Calculated properties

Ge3Si in No. 156 was studied in GFN1-xTB (tight binding), where its cell volume V equals 94.89 Å³ and its number of formula units Z equals 1.
Within DFT-PBEsol, TiPt3Si4 in No. 6 is found to have a cell volume V of 120.3 Å³ and a number of formula units Z of 1.
Within DFT-r2SCAN, Hf5MnRh4 in No. 123 is found to have a cell volume V of 168.5 Å³ and a number of formula units Z of 1.
Within DFT-r2SCAN, LuScY2O6 in Cm is found to have a cell volume V of 281.7 Å³ and a number of atoms in the cell of 20.
Ta4MoOSe9 in No. 160 was studied in r2SCAN+rVV10, where its cell volume V (hexagonal axes, 45 atoms) equals 932.4 Å³.
Within SOGGA, Cu2HgSnTe4 in I-42m is found to have a cell volume V of 465.8 Å³, a number of formula units Z of 2 and a volume per atom of 29.11 Å³.
Within vdW-DF3-opt2, 2H-SnS2 in P-3m1 is found to have a cell volume V (3 atoms) of 68.49 Å³.
Within DFT-HSE06, LiMgSc2Pt2 in P-1 is found to have a cell volume V (Z = 1) of 106.9 Å³.
ScCuH2F2 in No. 160 was studied in vdW-DF-cx, where its cell volume V (hexagonal axes, Z = 3) equals 210.8 Å³.
NbMoAs2 in Pc was studied in DFT-r2SCAN, where its cell volume V (8 atoms) equals 134.7 Å³ and its volume per atom equals 16.84 Å³.
VReSe3Te in No. 6 was studied in rev-vdW-DF2, where its cell volume V (Z = 1) equals 128.3 Å³ and its volume per atom equals 21.38 Å³.
Within r2SCAN0, Al2SbBi in P-4m2 is found to have a cell volume V (Z = 1) of 120.6 Å³.
BaScInSi2 in No. 65 was studied in DFT-PBE, where its cell volume V (Z = 4) equals 504.4 Å³.
Within r2SCANh, SrGa2B2O7 in No. 63 is found to have a cell volume V (48 atoms) of 555.4 Å³.
Within r2SCAN+rVV10, In3Al3As2PBi3 in No. 8 is found to have a cell volume V of 704.8 Å³ and a number of formula units Z of 2.
Ta11WSi24 in C2 was studied in DFT-r2SCAN, where its cell volume V equals 1031 Å³ and its number of formula units Z equals 2.